lead dioxide (PbO2) (space group I41/amd, No. 141)
functional: DFT-LDA
unit-cell volume (12 atoms): 181.4 Å³
volume per atom: 15.12 Å³

MnP (space group P63/mmc)
functional: r2SCAN meta-GGA
remark: not the ground state
unit-cell volume: 56.08 Å³
number of atoms in the cell: 4

wolframite-type scandium niobate
functional: r2SCAN meta-GGA
unit-cell volume (12 atoms): 139.6 Å³
volume per atom: 11.64 Å³

Bi1 Cl6 K2 Rb1 (space group Fm-3m, No. 225)
functional: PET-MAD-S 1.6 (machine-learned potential)
unit-cell volume (40 atoms): 1513 Å³

Mg5 S1 Se4 (space group Immm, No. 71)
functional: DFT (PBEsol)
unit-cell volume: 393.2 Å³
number of formula units Z: 2

As1 In4 Sb3 (space group R3m, No. 160)
functional: r²SCAN+SOC
unit-cell volume (hexagonal axes): 804.0 Å³
number of formula units Z: 3

Ba1 Ca1 O6 Ti2 (space group P4/mmm, No. 123)
functional: SevenNet-l3i5 (machine-learned potential)
unit-cell volume: 124.3 Å³
number of atoms in the cell: 10
volume per atom: 12.43 Å³

Co2 V1 (space group P-3m1, No. 164)
functional: DFT (PBEsol)
unit-cell volume: 33.14 Å³
number of atoms in the cell: 3

Cu3 Fe1 O4 (space group P21/m, No. 11)
functional: r2SCAN meta-GGA
unit-cell volume: 172.2 Å³
number of formula units Z: 2
volume per atom: 10.76 Å³

Br6 Fr2 La1 Li1 (space group Fm-3m, No. 225)
functional: r²SCAN+rVV10
unit-cell volume: 1421 Å³
number of atoms in the cell: 40

Ag1 Ca1 Co1 Si2 (space group I-4m2, No. 119)
functional: r2SCAN meta-GGA
unit-cell volume (Z = 2): 171.0 Å³

Ni5Si (space group Cmmm)
functional: PET-OMat-S (machine-learned potential)
unit-cell volume (12 atoms): 128.5 Å³

Ag1 Au1 Ca2 Pb4 (space group P-4m2, No. 115)
functional: DFT (PBEsol)
unit-cell volume (8 atoms): 204.8 Å³

Ca4 In2 Mg1 Zn1 (space group R-3m, No. 166)
functional: r2SCAN meta-GGA
unit-cell volume (hexagonal axes): 665.0 Å³
number of formula units Z: 3

Al4 Ga4 Se7 Te1 (space group P3m1, No. 156)
functional: r²SCAN+D3(BJ)-ATM
unit-cell volume: 409.6 Å³
number of atoms in the cell: 16

Ag1 Bi1 Cu1 (space group I4mm, No. 107)
functional: DFT (PBEsol)
unit-cell volume: 115.5 Å³
number of atoms in the cell: 6

Nb1 Pt1 Rh1 Zn1 (space group I-4m2, No. 119)
functional: r2SCAN meta-GGA
unit-cell volume (Z = 2): 119.2 Å³
volume per atom: 14.89 Å³

Mg2Ga (space group P-62c)
functional: DFT (PBEsol)
unit-cell volume (18 atoms): 354.1 Å³
volume per atom: 19.67 Å³

V4C3 (space group I4/mmm)
functional: r2SCAN meta-GGA
unit-cell volume: 139.4 Å³
number of formula units Z: 2
volume per atom: 9.960 Å³

zinc-blende gallium nitride
functional: r2SCAN meta-GGA
unit-cell volume: 90.96 Å³
number of formula units Z: 4
volume per atom: 11.37 Å³

O2 S1 Te1 Th2 (space group P4/nmm, No. 129)
functional: r²SCAN+rVV10
unit-cell volume (Z = 2): 245.5 Å³

sodium carbide (Na2C2) (space group Pnma, No. 62)
functional: r2SCAN meta-GGA
unit-cell volume: 260.8 Å³
number of atoms in the cell: 16
volume per atom: 16.30 Å³

erbium oxyfluoride (ErOF) (space group P4/nmm, No. 129)
functional: r2SCAN meta-GGA
unit-cell volume: 67.08 Å³
number of formula units Z: 2

barium hexafluorostannate (BaSnF6) (space group R-3, No. 148)
functional: CHGNet 0.3.0 (machine-learned potential)
remark: doubtful: it relaxed to a cell whose proportions differ from the given one's by over 8%
unit-cell volume (hexagonal axes, 24 atoms): 479.4 Å³